First-principles data

CsTl2U3S8 (space group #8)
functional: r²SCAN+rVV10 shifted to the HSE06 gap
n (λ = 589 nm, E at 3° to a): 1.21
index of refraction at 589 nm almost perpendicular to the ab-plane: 2.37
refractive index n along [010] at λ = 589 nm: 2.53

C12H14MoO3Si (space group P-1)
functional: r²SCAN+rVV10 shifted to the HSE06 gap
principal refractive index at 589 nm (axis inclined 45° to c): 1.90
n (λ = 589 nm, E at 46° to a): 1.92
n (λ = 589 nm, E at 16° to b): 2.05

Rb2CrPu3O12 (space group #12)
functional: r²SCAN shifted to the HSE06 gap
principal refractive index at 589 nm (axis inclined 50° to c): 2.74
n (λ = 589 nm, E at 19° to a): 2.88
refractive index n along [010] at λ = 589 nm: 3.20

RbSb(PO4)2 (space group #147)
functional: r²SCAN shifted to the HSE06 gap
refractive index at 589 nm (E ⊥ c): 1.61
c-axis refractive index at 589 nm: 1.66

C18H18ClNO (space group P-1)
functional: r²SCAN+rVV10 shifted to the HSE06 gap
n (λ = 589 nm, E at 16° to b): 1.69
n (λ = 589 nm, E at 46° to a): 1.83
principal refractive index at 589 nm (axis inclined 37° to c): 2.01

Zn3Cr4(PO4)6 (space group #2)
functional: r²SCAN+U shifted to the HSE06 gap
n (λ = 589 nm, E at 51° to a): 1.79
n (λ = 589 nm, E at 22° to b): 1.82
principal refractive index at 589 nm (axis inclined 29° to c): 1.83

W3Te2Se4 (space group #187)
functional: r²SCAN+rVV10 shifted to the HSE06 gap
refractive index at 589 nm (E ⊥ c): 4.42
c-axis refractive index at 589 nm: 3.44

YGe2NbO8 (space group #119)
functional: r²SCAN shifted to the HSE06 gap
refractive index at 589 nm (E ⊥ c): 2.02
c-axis refractive index at 589 nm: 2.13

osmium(VIII) oxide (space group #121)
functional: r²SCAN+rVV10 shifted to the HSE06 gap
refractive index at 589 nm (E ⊥ c): 2.18
c-axis refractive index at 589 nm: 2.17

Sr6CaMn4O13 (space group #4)
functional: r²SCAN+U shifted to the HSE06 gap
principal refractive index at 589 nm (axis inclined 36° to c): 2.02
refractive index n along [010] at λ = 589 nm: 2.04
n (λ = 589 nm, E at 32° to a): 2.13

C5H9Cl2N3 (space group #14)
functional: r²SCAN+rVV10 shifted to the HSE06 gap
n (λ = 589 nm, E at 31° to a): 1.62
refractive index n along [010] at λ = 589 nm: 1.89
principal refractive index at 589 nm (axis inclined 58° to c): 1.91

Rb2CuAuBr2Cl4 (space group #139)
functional: r²SCAN+rVV10 shifted to the HSE06 gap
refractive index at 589 nm (E ⊥ c): 0.78
c-axis refractive index at 589 nm: 2.65

Pb2Nb2O3(SeO3)4 (space group #15)
functional: r²SCAN shifted to the HSE06 gap
refractive index n along [010] at λ = 589 nm: 2.06
n (λ = 589 nm, E at 21° to a): 2.11
principal refractive index at 589 nm (axis inclined 16° to c): 2.13

YAuS2 (space group P63/mmc)
functional: r²SCAN+rVV10 shifted to the HSE06 gap
refractive index at 589 nm (E ⊥ c): 2.35
c-axis refractive index at 589 nm: 2.71

Ga(NO2)(NO3)4 (space group #5)
functional: r²SCAN+rVV10 shifted to the HSE06 gap
principal refractive index at 589 nm (axis inclined 53° to c): 1.64
refractive index n along [010] at λ = 589 nm: 1.69
n (λ = 589 nm, E at 10° to a): 1.73

BaAg2SeS (space group #108)
functional: r²SCAN+rVV10 shifted to the HSE06 gap
refractive index at 589 nm (E ⊥ c): 2.78
c-axis refractive index at 589 nm: 2.65

RbLi2(IO3)3 (space group P21/c)
functional: r²SCAN shifted to the HSE06 gap
refractive index n along [010] at λ = 589 nm: 1.79
principal refractive index at 589 nm (axis inclined 33° to c): 1.90
n (λ = 589 nm, E at 12° to a): 1.91

scandium sesquitelluride (space group #2)
functional: r²SCAN+rVV10 shifted to the HSE06 gap
index of refraction at 589 nm almost perpendicular to the ab-plane: 3.83
n (λ = 589 nm, E at 49° to a): 4.37
n (λ = 589 nm, E at 21° to b): 4.42

HAsTeO5 (space group #14)
functional: r²SCAN+rVV10 shifted to the HSE06 gap
principal refractive index at 589 nm (axis inclined 3° to c): 1.89
index of refraction at 589 nm approximately perpendicular to the bc-plane: 1.99
refractive index n along [010] at λ = 589 nm: 2.08

CsYTe4 (space group #125)
functional: r²SCAN+rVV10 shifted to the HSE06 gap
refractive index at 589 nm (E ⊥ c): 4.51
c-axis refractive index at 589 nm: 2.66

Ca3In2O6 (space group #26)
functional: r²SCAN shifted to the HSE06 gap
refractive index na at 589 nm: 1.97
refractive index n along [010] at λ = 589 nm: 1.95
c-axis refractive index at 589 nm: 1.94

CsCr3S5 (space group C2/m)
functional: r²SCAN shifted to the HSE06 gap
refractive index na at 589 nm: 3.14
refractive index at 589 nm normal to the ab plane: 3.26
refractive index n along [010] at λ = 589 nm: 3.45

KCaTiBr6 (space group #15)
functional: r²SCAN+U+rVV10 shifted to the HSE06 gap
principal refractive index at 589 nm (axis inclined 25° to c): 1.83
n (λ = 589 nm, E at 25° to a): 1.85
refractive index n along [010] at λ = 589 nm: 1.87

CsLi2ScI6 (space group #148)
functional: r²SCAN shifted to the HSE06 gap+SOC
refractive index at 589 nm (E ⊥ c): 1.98
c-axis refractive index at 589 nm: 1.94

Sr6La2Al5Ta3O24 (space group #166)
functional: r²SCAN shifted to the HSE06 gap
refractive index at 589 nm (E ⊥ c): 2.02
c-axis refractive index at 589 nm: 2.03

C30H32N2 (space group #2)
functional: r²SCAN+rVV10 shifted to the HSE06 gap
principal refractive index at 589 nm (axis inclined 46° to c): 1.67
RI at 589 nm (⊥ ac plane): 1.79
n (λ = 589 nm, E at 35° to a): 1.87

NaPb2BiCl8 (space group #10)
functional: r²SCAN shifted to the HSE06 gap+SOC
principal refractive index at 589 nm (axis inclined 33° to c): 2.13
refractive index n along [010] at λ = 589 nm: 2.15
n (λ = 589 nm, E at 33° to a): 2.16

CsCoF3 (space group #12)
functional: r²SCAN+U shifted to the HSE06 gap
n (λ = 589 nm, E at 3° to a): 1.57
refractive index n along [010] at λ = 589 nm: 1.57
index of refraction at 589 nm almost perpendicular to the ab-plane: 1.58

Cs2K2PuO6 (space group #12)
functional: r²SCAN shifted to the HSE06 gap
n (λ = 589 nm, E at 7° to a): 1.88
index of refraction at 589 nm almost perpendicular to the ab-plane: 1.91
refractive index n along [010] at λ = 589 nm: 1.91

Cr3SeBr7 (space group #156)
functional: r²SCAN+U+rVV10 shifted to the HSE06 gap
refractive index at 589 nm (E ⊥ c): 2.58
c-axis refractive index at 589 nm: 2.40

CaCuCrSe3 (space group P21/m)
functional: r²SCAN shifted to the HSE06 gap
n (λ = 589 nm, E at 7° to a): 3.42
refractive index n along [010] at λ = 589 nm: 3.76
index of refraction at 589 nm almost perpendicular to the ab-plane: 3.96

Na3Th2NpN6 (space group C2/m)
functional: r²SCAN shifted to the HSE06 gap+SOC
refractive index at 589 nm normal to the ab plane: 2.44
refractive index na at 589 nm: 3.05
refractive index n along [010] at λ = 589 nm: 3.09